First-principles data

NaCm₃SiS₇ (P6₃, No. 173) by r2SCAN meta-GGA -> main component Vzz of the EFG tensor at Na 0.47 ×10²¹ V/m², quadrupole asymmetry parameter for sodium 0.00, magnitude of the Na quadrupole coupling constant 1.19 MHz, highest nuclear quadrupole resonance frequency of sodium 0.593 MHz, main component Vzz of the EFG tensor at Si -0.98 ×10²¹ V/m², quadrupole asymmetry parameter for silicon 0.00
francium sodium aluminum fluoride (Fr₂NaAl₃F₁₂) (R-3m, No. 166) by r2SCAN meta-GGA -> main component Vzz of the EFG tensor at Fr -2.76 ×10²¹ V/m², quadrupole asymmetry parameter for francium 0.00, main component Vzz of the EFG tensor at Na -0.169 ×10²¹ V/m², quadrupole asymmetry parameter for sodium 0.00, magnitude of the Na quadrupole coupling constant 0.425 MHz, highest nuclear quadrupole resonance frequency of sodium 0.212 MHz
yttrium scandium oxide (Y₂Sc₂O) (P4/mmm, No. 123) by r2SCAN meta-GGA -> main component Vzz of the EFG tensor at Y -2.46 ×10²¹ V/m², quadrupole asymmetry parameter for yttrium 0.82, main component Vzz of the EFG tensor at O -3.09 ×10²¹ V/m², quadrupole asymmetry parameter for oxygen 0.00, magnitude of the O quadrupole coupling constant 1.91 MHz, highest nuclear quadrupole resonance frequency of oxygen 0.574 MHz
scandium ruthenium silicide (Sc₃RuSi₃) (Pnma, No. 62) by r2SCAN meta-GGA -> main component Vzz of the EFG tensor at Ru -1.78 ×10²¹ V/m², quadrupole asymmetry parameter for ruthenium 0.37, magnitude of the Ru quadrupole coupling constant 19.8 MHz, highest nuclear quadrupole resonance frequency of ruthenium 5.80 MHz
Y₃AsSe₆ (Cmc2₁, No. 36) by r²SCAN+rVV10 -> main component Vzz of the EFG tensor at As -4.26 ×10²¹ V/m², quadrupole asymmetry parameter for arsenic 0.56, magnitude of the As quadrupole coupling constant 32.0 MHz, highest nuclear quadrupole resonance frequency of arsenic 16.8 MHz
Zn4In2Ga5 (C2/m) by r2SCAN meta-GGA -> main component Vzz of the EFG tensor at Zn 2.35 ×10²¹ V/m², quadrupole asymmetry parameter for zinc 0.56, magnitude of the Zn quadrupole coupling constant 6.94 MHz, highest nuclear quadrupole resonance frequency of zinc 1.98 MHz, main component Vzz of the EFG tensor at In -2.11 ×10²¹ V/m², quadrupole asymmetry parameter for indium 0.61
Ca₃PbPo₄ (Pmmm, No. 47) by r²SCAN+rVV10 -> main component Vzz of the EFG tensor at Pb -7.42 ×10²¹ V/m², quadrupole asymmetry parameter for lead 0.26
tantalum molybdenum boride (Ta₃Mo₂B₆) (Cmmm, No. 65) by r2SCAN meta-GGA -> main component Vzz of the EFG tensor at Mo 4.42 ×10²¹ V/m², quadrupole asymmetry parameter for molybdenum 0.17, magnitude of the Mo quadrupole coupling constant 2.35 MHz, highest nuclear quadrupole resonance frequency of molybdenum 0.702 MHz
KFeTiSe3 (P21/m) by r2SCAN meta-GGA -> main component Vzz of the EFG tensor at K -1.19 ×10²¹ V/m², quadrupole asymmetry parameter for potassium 0.59, magnitude of the K quadrupole coupling constant 1.74 MHz, highest nuclear quadrupole resonance frequency of potassium 0.918 MHz, main component Vzz of the EFG tensor at Fe -2.20 ×10²¹ V/m², quadrupole asymmetry parameter for iron 0.66
Cu9V4O18Cl2 (P-1) by r²SCAN+U -> main component Vzz of the EFG tensor at Cl 4.11 ×10²¹ V/m², quadrupole asymmetry parameter for chlorine 0.96, magnitude of the Cl quadrupole coupling constant 8.12 MHz, highest nuclear quadrupole resonance frequency of chlorine 4.64 MHz
Rb2ZnI4 (P21/m) by r²SCAN+rVV10 -> main component Vzz of the EFG tensor at Zn 0.58 ×10²¹ V/m², quadrupole asymmetry parameter for zinc 0.42, magnitude of the Zn quadrupole coupling constant 1.72 MHz, highest nuclear quadrupole resonance frequency of zinc 0.501 MHz
Ba2AlSbS5 (Pnma) by r²SCAN+rVV10 -> main component Vzz of the EFG tensor at Ba -2.42 ×10²¹ V/m², quadrupole asymmetry parameter for barium 0.88, magnitude of the Ba quadrupole coupling constant 13.8 MHz, highest nuclear quadrupole resonance frequency of barium 7.74 MHz, main component Vzz of the EFG tensor at Al 1.60 ×10²¹ V/m², quadrupole asymmetry parameter for aluminum 0.90
barium palladium gold antimonide (Ba₂Pd₄AuSb₃) (P-4m2, No. 115) by r2SCAN meta-GGA -> main component Vzz of the EFG tensor at Ba 1.18 ×10²¹ V/m², quadrupole asymmetry parameter for barium 0.27, magnitude of the Ba quadrupole coupling constant 6.72 MHz, highest nuclear quadrupole resonance frequency of barium 3.40 MHz
thallium cadmium cobalt chloride (TlCdCo₂Cl₈) (P-1, No. 2) by r²SCAN+U+rVV10 -> main component Vzz of the EFG tensor at Tl 2.26 ×10²¹ V/m², quadrupole asymmetry parameter for thallium 0.81, main component Vzz of the EFG tensor at Cd 1.48 ×10²¹ V/m², quadrupole asymmetry parameter for cadmium 0.82, main component Vzz of the EFG tensor at Co -5.41 ×10²¹ V/m², quadrupole asymmetry parameter for cobalt 0.26
Sc₆SbSe₃ (P2₁/m, No. 11) by r2SCAN meta-GGA -> main component Vzz of the EFG tensor at Sb -10.4 ×10²¹ V/m², quadrupole asymmetry parameter for antimony 0.27, magnitude of the Sb quadrupole coupling constant 137 MHz, highest nuclear quadrupole resonance frequency of antimony 40.4 MHz
Mg₂Pd₅GeSi₂ (P4/mbm, No. 127) by r2SCAN meta-GGA -> main component Vzz of the EFG tensor at Mg 1.11 ×10²¹ V/m², quadrupole asymmetry parameter for magnesium 0.76, magnitude of the Mg quadrupole coupling constant 5.33 MHz, highest nuclear quadrupole resonance frequency of magnesium 1.47 MHz, main component Vzz of the EFG tensor at Ge 1.13 ×10²¹ V/m², quadrupole asymmetry parameter for germanium 0.00